* thallium aluminum telluride TlAlTe2 in I-42d, No. 122: HSE calculated minimum direct energy gap 2.39 eV
* UTeO6 in P21/c, No. 14: HSE06+D3 mean atomic volume 15.7 Å^3/atom
* platinum monogermanide in P63/mmc, No. 194: r²SCAN fraction of incident solar radiation absorbed by a flat surface 33 %, LSPR quality factor −ε′/ε″ (λ = 800 nm) 0.34, power reflection coefficient at 800 nm 64 %, visible light transmittance of a film 10 nm thick 28 %, 800 nm reflectivity contrast between light polarizations 6 points, second-largest principal plasma energy ħω_p as a fraction of the largest 1
* CsCl-type SiRu: PET-MAD-S 1.6 (machine-learned potential) incompressibility 228 GPa
* LaPdPb intermetallic in P-62m, No. 189: r²SCAN intrinsic resistivity at 300 K 53.1 μΩ·cm
* BaMnSi2O6 in Fdd2: r²SCAN+U mean atomic volume 16.2 Å^3/atom
* ordered SnSe0.5S0.5 in R3m, No. 160: r²SCAN calculated E_gap 0.30 eV
* SmZr2F11 in Ibam: r²SCAN (remark: without LO-TO splitting) highest-frequency Γ mode without LO–TO splitting 654 1/cm
* Au2Al intermetallic in Pnma, No. 62: r²SCAN ρ 14.14 g/cc, cohesive energy (E_coh) 3.80 eV atom⁻¹, DOS at E_F 0.20 per eV per atom
* calcium cobalt oxide CaCoO2 in Fd-3m, No. 227, double counting: following, kelvin: 600: PBEsol+DMFT at 600 K percentage of magnetic-ion-derived states at the poorer edge of the DMFT gap E_g, reported as 0 if E_g is zero or set by a wide band 81 %
* potassium platinum sulfide K2Pt3S4 in Fddd, No. 70: GGA-PBEsol E_f -0.72 eV atom⁻¹
* RbYbSe2 in R-3m: r²SCAN E_f -1.79 eV atom⁻¹